Computed values

Calculations on LaY2O4 (space group R-3m, no. 166) with r2SCAN yield a cell volume (hexagonal axes, 21 atoms) of 308.1 Å³ and a volume per atom of 14.67 Å³.
Calculations on CuGeAsSe (space group Pca21, no. 29) with r2SCAN yield a unit cell volume (Z = 4) of 348.2 Å³ and a volume per atom of 21.76 Å³.
With LDA, we obtain for MgRhZn (space group Imma, no. 74) a unit cell volume (Z = 4) of 180.2 Å³.
With PBEsol, we obtain for cadmium thioindate (space group I-4, no. 82) a unit cell volume of 353.1 Å³, a number of atoms in the cell of 14 and a volume per atom of 25.22 Å³.
Calculations on B1 zirconium monocarbide with LDA yield a conventional cell volume (8 atoms) of 100.0 Å³.
With r2SCAN, we obtain for SnZnSeTe (space group P4/mmm, no. 123) a cell volume of 102.0 Å³ and a number of formula units Z of 1.
Calculations on Cr6CdGe (space group Pm-3) with PBEsol yield a unit cell volume (8 atoms) of 99.31 Å³.
With r2SCAN, we obtain for Ir2SiO6 (space group P21, no. 4) a cell volume V of 704.2 Å³ and a number of atoms in the cell of 72.
Calculations on Al5GaN5As (space group P1, no. 1) with r2SCAN yield a unit cell volume of 146.0 Å³ and a number of atoms in the cell of 12.
With r2SCAN, we obtain for YAlO2S (space group P4mm) a cell volume (5 atoms) of 72.85 Å³ and a volume per atom of 14.57 Å³.
Calculations on PbGe2SSe2 (space group Imm2) with LAK yield a unit cell volume (Z = 2) of 331.6 Å³ and a volume per atom of 27.64 Å³.
Calculations on Ba2IrPtIn4 (space group Amm2, no. 38) with PBEsol yield a unit cell volume of 406.5 Å³ and a number of formula units Z of 2.
Calculations on Bi3SbTe6 (space group Pm) with r²SCAN+D3(BJ) yield a unit cell volume of 344.8 Å³, a number of formula units Z of 1 and a volume per atom of 34.48 Å³.
Calculations on Sr2MnTeO6 (space group I4/m) with r²SCAN+rVV10 (remark: not the ground state) yield a cell volume of 256.5 Å³ and a number of formula units Z of 2.
Calculations on ilmenite-type manganese metastannate with r²SCAN+U yield a unit cell volume (hexagonal axes, Z = 6) of 363.3 Å³.
Calculations on AgCuZnSiTe4 (space group I-4, no. 82) with r2SCAN yield a unit cell volume of 451.4 Å³, a number of atoms in the cell of 16 and a volume per atom of 28.21 Å³.
With PBE, we obtain for SnAl (space group P63/mmc, no. 194) a conventional cell volume (4 atoms) of 119.0 Å³ and a volume per atom of 29.76 Å³.
With LDA, we obtain for LaScP2 (space group P4/mmm, no. 123) a unit cell volume (4 atoms) of 89.04 Å³.
Calculations on RaSr7Nb16O32 (space group Cm, no. 8) with r²SCANh yield a volume of the unit cell (Z = 2) of 1512 Å³ and a volume per atom of 13.50 Å³.
Calculations on Li3V2O5 (space group P21/m, no. 11) with r²SCAN+U yield a volume of the conventional unit cell (Z = 2) of 174.2 Å³ and a volume per atom of 8.710 Å³.
With SevenNet-0 (machine-learned potential), we obtain for Cu4Hg2SnPbSe8 (space group Imm2) a volume of the unit cell (32 atoms) of 835.0 Å³.
With r²SCAN+rVV10, we obtain for SiAs4Se8 (space group F-43m, no. 216) a unit cell volume of 1299 Å³ and a number of atoms in the cell of 52.
Calculations on Ba4CaTi5O15 (space group P4/mmm, no. 123) with r2SCAN yield a unit cell volume of 312.0 Å³ and a number of formula units Z of 1.
With OFR2, we obtain for HfIr2Zn (space group P4/mmm, no. 123) a volume of the unit cell (Z = 1) of 60.41 Å³ and a volume per atom of 15.10 Å³.
With r2SCAN, we obtain for Ca13Ni2Zn4 (space group Immm, no. 71) a unit cell volume (38 atoms) of 1213 Å³.
With r2SCAN, we obtain for Ra10V6O25 (space group P-6, no. 174) a unit cell volume of 802.4 Å³, a number of formula units Z of 1 and a volume per atom of 19.57 Å³.
Calculations on CaPt5Sn (space group R-3m) with r2SCAN yield a conventional cell volume (hexagonal axes) of 769.0 Å³, a number of atoms in the cell of 42 and a volume per atom of 18.31 Å³.
With r²SCAN+D3(BJ), we obtain for calomel (dimercury dichloride) a unit-cell volume (8 atoms) of 218.0 Å³.
With PBE, we obtain for YSc4N5 (space group I4/m) a cell volume V (20 atoms) of 244.1 Å³.
With r2SCAN, we obtain for Lu3Th (space group P63/mmc, no. 194) a volume of the conventional unit cell (8 atoms) of 242.1 Å³ and a volume per atom of 30.26 Å³.
Calculations on Na2AgScF6 (space group R3, no. 146) with r2SCAN yield a unit-cell volume (hexagonal axes) of 424.8 Å³ and a number of atoms in the cell of 30.
Calculations on Sc8OsPt2 (space group C2/m, no. 12) with r2SCAN yield a volume of the unit cell of 451.0 Å³ and a number of atoms in the cell of 22.